First-principles data

Within LDA, La2MnAlO6 (P4/mmm) is found to have a cell volume V of 106.2 Å³ and a number of formula units Z of 1. AgBiS2 (R-3m) was studied in MACE-MPA-0 (machine-learned potential), where its cell volume V (hexagonal axes, Z = 3) equals 272.3 Å³.